First-principles data

[r2SCAN meta-GGA] MgCdPbZnSe4 (space group I-4), +2% uniaxial strain along [110]: static dielectric constant ε0 = 10.5
[r2SCAN meta-GGA] Y3Pd2Si4 (space group C2/m): 4d-projected electron count per Y site in the occupied bands = 2.0, EF-referenced center of mass of the occupied Y 4d partial DOS = -2.46 eV, 4d-projected electron count per Pd site in the occupied bands = 9.3, EF-referenced center of mass of the occupied Pd 4d partial DOS = -3.84 eV, 3p-projected electron count per Si site in the occupied bands = 3.0, EF-referenced center of mass of the occupied Si 3p partial DOS = -3.08 eV
[r2SCAN+rVV10] AgAlSnTe4 (space group I-4): high-frequency edge of the phonon DOS = 328 cm-1, highest LO phonon frequency at Γ = 324 cm-1, DOS-weighted average phonon frequency ωav = 127 cm-1, Debye temperature ΘD based on the mean phonon frequency ⟨ω⟩ = 243 K, largest phonon band gap = 60 cm-1, vibrational energy at 0 K = 23.6 meV per atom
[r2SCAN meta-GGA] Sr4TiOsO8 (space group Cmmm): magnetization M = 0.14 μ_B/atom
[r2SCAN meta-GGA] Mg14HfZr (space group Pm): interstitial electron count per f.u. = 1.01
[r2SCAN and r2SCAN+rVV10] KCuTe (space group P63/mmc): static dielectric constant ε0 = 8.7
[HSE06 hybrid DFT] Mo0.381W0.619S2 (space group P63/mmc), random solid solution: Ec(K) − E_VBM = 1.58 eV
[r2SCAN+D3(BJ)] wurtzite-derived Mg2PN3, -0.5% uniaxial strain along [001] (remark: without LO-TO splitting): highest Γ-point phonon frequency = 1014 cm-1
[r2SCAN meta-GGA] MnRuSn4 (space group I4/mcm): computed Eg^SOC = 0.00 eV
[r2SCAN meta-GGA] Sr2PdZrO6 (space group P21/c): Zr quadrupolar coupling magnitude = 2.41 MHz, highest NQR transition frequency for Zr = 0.676 MHz
[r2SCAN meta-GGA] BaCa2PtO5 (space group Immm): bulk modulus divided by modulus of rigidity = 1.80, vl = 5.92 km/s, transverse speed of sound = 3.35 km/s, vm = 3.72 km/s, ΘD = 459 K, lower limit of lattice thermal conductivity = 1.2 W/m·K
[r2SCAN meta-GGA] SrGa2Sn4 (space group Cmmm): real part of the relative permittivity at 633 nm = -13, ε″(633 nm) = 30
[r2SCAN meta-GGA] CoNi2Ga (space group P4/mmm), -3% uniaxial strain along [001] (remark: without LO-TO splitting): highest Γ-point phonon frequency = 282 cm-1
[r2SCAN+U] ordered spinel LiFe5O8: shear modulus of elasticity = 75 GPa, elastic modulus (E) = 196 GPa
[r2SCAN meta-GGA] Sc4RhAgGa2 (space group R-3m): ΔEf = -0.66 eV atom⁻¹
[r2SCAN meta-GGA] LiSr3In2 (space group P-3m1): Sr-4d N(EF) per eV per Sr atom = 0.43, In-5s N(EF) per eV per In atom = 0.023, In-5p N(EF) per eV per In atom = 0.82
[HSE06 hybrid DFT] Cs2Co3(N3)8 (space group P21/c): computed band gap Eg = 3.57 eV
[r2SCAN meta-GGA] GeO (space group P212121): energy above the convex hull = 190 meV per atom, cohesive energy = 4.53 eV atom⁻¹, calculated density = 4.77 g/cc
[r2SCAN meta-GGA] Zr3Co3Ga (space group Cmcm): Zr-4d N(EF) per eV per Zr atom = 0.71, Co-3d N(EF) per eV per Co atom = 0.59, Ga-4s N(EF) per eV per Ga atom = 0.023, Ga-4p N(EF) per eV per Ga atom = 0.37
[r2SCAN+rVV10] Sr2YPd3Sb4 (space group P-4m2): small-sphere absorption in water over the 400–700 nm range = 14 μm²/μm³, small-sphere absorption in water over the 700–1350 nm range = 11 μm²/μm³
[HSE06 with spin–orbit coupling] ZrI2 (space group Pmn21): undoped a-axis Seebeck coefficient at 600 K = -384 μV/K, undoped a-axis Seebeck coefficient at 900 K = -248 μV/K, intrinsic Seebeck coefficient along the b axis at 600 K = 341 μV/K, intrinsic Seebeck coefficient along the b axis at 900 K = 242 μV/K, Seebeck coefficient Sc of the undoped material at 600 K = 661 μV/K, Seebeck coefficient Sc of the undoped material at 900 K = 472 μV/K
[HSE06 with spin–orbit coupling] BaAgAuGeSe4 (space group C2), n-type carriers: (S²σ/τ)_max at T = 300 K subject to abs(S) ≥ 100 μV/K = 2.9 ×10¹⁰ W/(m K² s), (S²σ/τ)_max at T = 600 K subject to abs(S) ≥ 100 μV/K = 12 ×10¹⁰ W/(m K² s)
[r2SCAN meta-GGA] Ti4CuGa5 (space group P4/m): average imaginary part of the interband relative permittivity (800–2500 nm) = 36
[r2SCAN+rVV10] Si57C43 glass (ρ = 2.589 g/cm³) (remark: a learned potential made the glass): harmonic cV at 500 K = 0.981 J/g·K, harmonic cV at 600 K = 1.03 J/g·K
[r2SCAN+rVV10 with HSE06 band edges] ZrSe3(101)/BaNb2O6(021) junction: VBM of ZrSe3 relative to BaNb2O6 = 3.30 eV, CBM of ZrSe3 relative to BaNb2O6 = -0.0972 eV
[TM] VS2 (space group Pa-3), on the lattice of MnS2: largest atomic spin magnetic moment = 2.343 Bohr magnetons
[r2SCAN+rVV10] La6SbP4 (space group Cmcm): principal EFG component Vzz at the Sb site = -8.52 ×10²¹ V/m², ηQ(Sb) = 0.66, Sb quadrupolar coupling magnitude = 112 MHz, highest NQR transition frequency for Sb = 31.3 MHz
[HSE06 hybrid DFT] arsenopyrite-type RuSbS, (010) face, terminated by SbS over Ru, from the bulk band edges: CBM depth below vacuum = 3.92 eV
[r2SCAN meta-GGA] LiMgScF6 (space group P42nm): V/N = 11.3 Å³/atom
[r2SCAN meta-GGA] CaHf(BO3)2 (space group R-3): ΔEf = -3.21 eV atom⁻¹
[r2SCAN meta-GGA] BaSrSiO4 (space group P21/m): energy above the convex hull = 67 meV per atom, cohesive energy = 6.07 eV atom⁻¹, calculated density = 4.72 g/cc
[r2SCAN meta-GGA] CsCl-type LiPd (space group Pm-3m): Im ε_inter at ħω = 0.5 eV = 0.03, Im ε_inter at ħω = 0.75 eV = 0.01, Im ε_inter at ħω = 1 eV = 0.14, Im ε_inter at ħω = 1.25 eV = 5.7, Im ε_inter at ħω = 1.5 eV = 12, Im ε_inter at ħω = 2 eV = 14